Ca2Os2Si2C (C2/m)
functional: PBEsol
volume of the unit cell (14 atoms): 238.6 Å³

Pd3Pt2Fe3 (R-3m)
functional: PBEsol
remark: not the ground state
unit cell volume (hexagonal axes, 24 atoms): 333.7 Å³
volume per atom: 13.91 Å³

W3Ta (Pm-3n)
functional: PBEsol
unit-cell volume (Z = 2): 131.7 Å³

LuSc2InN4 (P2/m)
functional: r²SCAN
volume of the conventional unit cell: 98.21 Å³
number of atoms in the cell: 8
volume per atom: 12.28 Å³

KMn4AsSe3 (Amm2)
functional: HSE06
cell volume: 527.4 Å³
number of atoms in the cell: 18

YCuAl5 (P4/mmm)
functional: HSE06
unit cell volume (7 atoms): 125.0 Å³

monoclinic LaBO3
functional: PBE
cell volume: 131.4 Å³
number of atoms in the cell: 10

Zn4Sb2IBr (I-4)
functional: PBEsol
cell volume: 461.8 Å³
number of formula units Z: 2